Calculated properties

With r²SCAN+rVV10, we obtain for MgSiN$_{2}$ (100) grown on AlGaN$_{2}$ (010) [wurtzite (10-10)] a work of separation of 4.15 J/m^2, a minimum distance across the interface d$_{min}$ of 1.80 angstrom and an interfacial dipole of -0.728 eV. With r²SCAN+rVV10, we obtain for Sb$_{2}$Se$_{3}$ (100) grown on BAs (110) a work of separation of 0.385 J/m^2, a minimum distance across the interface d$_{min}$ of 2.05 angstrom and an interfacial dipole of -0.516 eV. With r²SCAN+rVV10, we obtain for Ti$_{5}$Si$_{4}$ (001) grown on KH (110) (remark: this method failed a lab check: work of separation) a work of separation of 1.16 J/m^2. With r²SCAN+rVV10, we obtain for LaPd$_{3}$ (111) grown on Ir$_{2}$P (111) a work of separation of 2.88 J/m^2, a minimum distance across the interface d$_{min}$ of 2.34 angstrom and a work function difference (LaPd$_{3}$ minus Ir$_{2}$P) of -1.35 eV. With r²SCAN+rVV10, we obtain for I4/mmm VNi3(101) on P63/mmc Ru(10-10) a work of separation of 5.63 J/m^2, a minimum distance across the interface d$_{min}$ of 2.23 angstrom and a work function difference (VNi$_{3}$ minus Ru) of -1.25 eV. Calculations on HfSe$_{3}$ (001) grown on SnWO$_{4}$ (010) with r²SCAN+rVV10 yield a work of separation of 0.19 J/m^2, a minimum distance across the interface d$_{min}$ of 3.53 angstrom and an interfacial dipole of -0.21 eV. Calculations on SrF$_{2}$ (110) grown on BaWO$_{4}$ (001) with r²SCAN+rVV10 yield a work of separation of 0.682 J/m^2, a minimum distance across the interface d$_{min}$ of 2.49 angstrom and an interfacial dipole of -0.895 eV. With r²SCAN+rVV10, we obtain for Ta (110) grown on SrGeO$_{3}$ (100), fit 3 (remark: this method failed a lab check: work of separation) a work of separation of 1.16 J/m^2. Calculations on Li (100) grown on Nb$_{2}$AlC (0001) with r²SCAN+rVV10 yield a work of separation of 2.06 J/m^2, a minimum distance across the interface d$_{min}$ of 2.86 angstrom and a work function difference (Li minus Nb$_{2}$AlC) of -1.79 eV. With r²SCAN+rVV10, we obtain for Os(0001) on W-ended W2B(001) (CuAl2 structure) a work of separation of 6.32 J/m^2, a work of adhesion (capped at twice the metal surface energy) of 6.32 J/m^2, an angle of contact of 43 degrees and a film–substrate separation of 2.23 angstrom. With r²SCAN+rVV10, we obtain for CuAu$_{3}$ (100) grown on MgO (100) (remark: this method failed a lab check: work of separation) a work of separation of 0.863 J/m^2. With r²SCAN+rVV10, we obtain for GaP (110) grown on AlInN$_{2}$ (100) [wurtzite (11-20)] a work of separation of 1.28 J/m^2, a minimum distance across the interface d$_{min}$ of 1.73 angstrom and an interfacial dipole of 0.65 eV.